Eu3Cu2Zn2P4 in P-3m1 by r²SCAN → net spin moment 1.91 μ_B/atom
MnS2 in P-3m1, no. 164, (0001) biaxial strain, ε = +2.4% by HSE → net spin moment 1.00 μ_B/atom
(110) Hf5Fe4Al surface in P4/mmm, no. 123, 8.8 Å slab by r²SCAN → net spin moment 0.32 μ_B/atom
Y4Zr3O12 in P1, no. 1 by HSE → net spin moment 0.00 μ_B/atom
VPd2Pt9 in P4/mmm, no. 123 by r²SCAN → net spin moment 0.05 μ_B/atom
KNa2Ge3S6 in P-1, no. 2 by HSE → net spin moment 0.00 μ_B/atom
K2TlVCl6 in P-1, no. 2 by r2SCAN+U+rVV10 → net spin moment 0.00 μ_B/atom
SrTa2O6 in P4/m, no. 83 by r²SCAN → net spin moment 0.00 μ_B/atom
Hf2ZrGa2 in P4/mbm, no. 127 by r²SCAN → net spin moment 0.00 μ_B/atom
Cr3W(PO4)6 in P1, no. 1 by r2SCAN+U → net spin moment 0.18 μ_B/atom
Sm2Zr3O9 in C2, no. 5 by r²SCAN (remark: 4f moments left out) → net spin moment 0.00 μ_B/atom
β-CuNb2O6 by r²SCAN → net spin moment 0.00 μ_B/atom
AgZnInSe3 in C222_1, no. 20 by HSE → net spin moment 0.00 μ_B/atom
Fe3N2 in I4/mmm, no. 139, +0.75% strain applied along the [100] axis by PBEsol+SOC (remark: not the ground state) → net spin moment 0.00 μ_B/atom
Ag6SbF12 in R-3, no. 148 by r²SCAN → net spin moment 0.05 μ_B/atom
Ti4VN4 in I4/m, no. 87 by r²SCAN → net spin moment 0.15 μ_B/atom
K3MnRh3S8 in R-3m, no. 166 by r²SCAN → net spin moment 0.00 μ_B/atom
Fe2NiPd9 in P4/mmm by r²SCAN → net spin moment 0.90 μ_B/atom
Na2Ag4PbBr4Cl4 in I4/mmm, no. 139 by r2SCAN+rVV10 → net spin moment 0.00 μ_B/atom
BiIn2FeO6 in R3 by r2SCANh (remark: not the ground state) → net spin moment 0.50 μ_B/atom
tetragonal Cr5Si3 by LAK (remark: in its own antiferromagnetic order) → net spin moment 0.00 μ_B/atom
RbIrS2 in R-3m by r²SCAN → net spin moment 0.00 μ_B/atom
(100) FeSb2O6 surface in P4_2/mnm, no. 136, 9.4 Å slab by r²SCAN → net spin moment 0.47 μ_B/atom
HgBeTe2 in I-42d, no. 122 by r²SCAN → net spin moment 0.00 μ_B/atom